Computed values

With r²SCAN+rVV10, we obtain for TlTaCl6 (C2/c) a cell volume per atom of 25.8 Å^3/atom.